Formula & Space group & Theory & Result \\
\hline
BaCeSn2S6 & Pmc21 & DFT (r2SCAN) & tin 5s band centre (filled states only, Fermi level at zero) -7.95 eV; occupation n_5p per Sn atom 1.9; occupation n_3p per S atom 4.7; sulfur 3p band centre (filled states only, Fermi level at zero) -3.22 eV \\
Rb2Co2NpS4 & C2/m, No. 12 & DFT (r2SCAN) & neptunium 5f band centre (filled states only, Fermi level at zero) -0.74 eV; occupation n_3p per S atom 4.9; sulfur 3p band centre (filled states only, Fermi level at zero) -3.76 eV \\
TaV2Se2S4 & P3m1, No. 156 & r²SCAN+rVV10 & sulfur 3p band centre (filled states only, Fermi level at zero) -3.33 eV \\
La3ZrSb5 & P6_3/mcm, No. 193 & r²SCAN+rVV10 & antimony 5s band centre (filled states only, Fermi level at zero) -9.13 eV; occupation n_5p per Sb atom 3.5; antimony 5p band centre (filled states only, Fermi level at zero) -2.38 eV \\